Simulation summary

According to r2SCAN+rVV10, Ac3MgIr (space group R3m, #160) has a net magnetic moment of 0.00 μB per formula unit.